Within r²SCAN shifted to the HSE06 gap, Na2(OH)I in P21/m is found to have a zero-frequency electronic refractive index of 1.74, an ε_inf of 3.03, a 589 nm refractive index of 1.78, a Δn (long-wavelength limit) of 0.016, an optical anisotropy Δn (589 nm) of 0.014 and a constringence of 27.